Within DFT (PBEsol), HfN<sub>4</sub>Ti<sub>2</sub>Zr in #160 is found to have a volume of the conventional unit cell (hexagonal axes) of 251.1 Å³ and a number of formula units Z of 3.
Ge<sub>2</sub>PdPt<sub>3</sub>Si<sub>2</sub> in #6 was studied in SevenNet-l3i5 (machine-learned potential), where its volume of the conventional unit cell (8 atoms) equals 129.3 Å³.
LaYRhGe in Amm2 was studied in DFT (PBEsol), where its volume of the conventional unit cell (8 atoms) equals 184.1 Å³.
FePt2Pd in Pmmm was studied in MS-B86bl, where its volume of the conventional unit cell (Z = 1) equals 57.14 Å³.